{"compound": "hexagonal LiRh6Si4", "space_group": "P-6m2, #187", "method": "PET-MAD-S 1.6 (machine-learned potential)", "remark": "without LO-TO splitting", "highest phonon wavenumber at q = 0 (without LO–TO splitting) [cm-1]": 430}
{"compound": "tetragonal TiPt6Pd", "space_group": "P4/mmm, #123", "system": "under biaxial strain of +2% in the (001) plane, other dimensions fixed", "method": "DFT (PBEsol)", "remark": "without LO-TO splitting", "highest phonon wavenumber at q = 0 (without LO–TO splitting) [cm-1]": 182}
{"compound": "stannite Cu2CdSnS4", "system": "uniaxial [100] strain of +3.6%, laterally clamped", "method": "DFT (PBEsol)", "remark": "without LO-TO splitting", "highest phonon wavenumber at q = 0 (without LO–TO splitting) [cm-1]": 322}
{"compound": "tetragonal C9H20Br5N", "space_group": "I-4, #82", "method": "r2SCAN+rVV10", "remark": "without LO-TO splitting", "highest phonon wavenumber at q = 0 (without LO–TO splitting) [cm-1]": 3139}
{"compound": "InGa2N2As", "space_group": "Imm2", "system": "+0.75% biaxial strain in the (001) plane", "method": "DFT (PBEsol)", "remark": "without LO-TO splitting", "highest phonon wavenumber at q = 0 (without LO–TO splitting) [cm-1]": 519}
{"compound": "Mg2Zn2S3Te", "space_group": "R3m", "method": "PET-OMat-S (machine-learned potential)", "remark": "without LO-TO splitting", "highest phonon wavenumber at q = 0 (without LO–TO splitting) [cm-1]": 370}
{"compound": "monoclinic Zr5V", "space_group": "C2/m, #12", "method": "MACE-MPA-0 (machine-learned potential)", "remark": "without LO-TO splitting", "highest phonon wavenumber at q = 0 (without LO–TO splitting) [cm-1]": 125}
{"compound": "RbMgAuSe2", "space_group": "Cmme", "method": "DFT (PBEsol)", "remark": "without LO-TO splitting", "highest phonon wavenumber at q = 0 (without LO–TO splitting) [cm-1]": 326}
{"compound": "tetragonal HfMn2Sb2", "space_group": "I4/mmm, #139", "method": "HSE06 hybrid DFT", "remark": "without LO-TO splitting", "highest phonon wavenumber at q = 0 (without LO–TO splitting) [cm-1]": 256}
{"compound": "skutterudite Sn3Ir2Te3", "space_group": "R-3", "method": "r2SCAN+rVV10", "remark": "without LO-TO splitting", "highest phonon wavenumber at q = 0 (without LO–TO splitting) [cm-1]": 230}
{"compound": "tetragonal Sr3FeTiO7", "space_group": "I4mm, #107", "method": "r2SCAN+U", "remark": "has imaginary modes; without LO-TO splitting", "highest phonon wavenumber at q = 0 (without LO–TO splitting) [cm-1]": 657}
{"compound": "Lu3GeSe2", "space_group": "Immm", "system": "on the lattice of Sc3GeSe2", "method": "HSE06 hybrid DFT", "remark": "without LO-TO splitting", "highest phonon wavenumber at q = 0 (without LO–TO splitting) [cm-1]": 240}